| Crystal | Symmetry | Case | Functional | Calculated E_g [eV] |
|---|---|---|---|---|
| AuNiSi2Zr | I-4m2, tetragonal | on the lattice of ZrNiCuSi2 | HSE06 | 0.00 |
| CoF4Pb | I41/a, tetragonal | - | HSE06 | 5.04 |
| C10H4Fe2O7S | P-1, triclinic | - | HSE06 | 3.67 |
| Y3CO | C2/m | - | r2SCAN | 0.00 |